In2BeSe4 (space group I-4)
functional: r2SCAN+rVV10
net magnetic moment: 0.00 μB per formula unit

cadmium silicon diphosphide (CdSiP2) (space group I-42d)
functional: DFT-HSE06
magnetic moment per formula unit: 0.00 μB

BeLiH3 (space group C2221)
functional: DFT-r2SCAN
total spin moment: 0.00 μB/formula unit

Na2SrZnSb2 (space group P21/m)
functional: DFT-r2SCAN
magnetic moment per formula unit: 0.00 μB

Hg3AsTe4Cl (space group P63mc)
functional: r2SCAN+rVV10
net moment per formula unit: 0.00 μB

DyYbHf (space group P312)
functional: DFT-r2SCAN
remark: 4f moments left out; the magnetic order is undecided
magnetic moment: 0.00 μB/formula unit

V2Pb4Na2O9 (space group C2)
functional: r2SCAN+U
remark: the magnetic order is undecided
magnetic moment: 2.00 μB per formula unit

MoNbO5Cl (space group Pm)
functional: r2SCAN+D4
magnetic moment: 0.00 μB per formula unit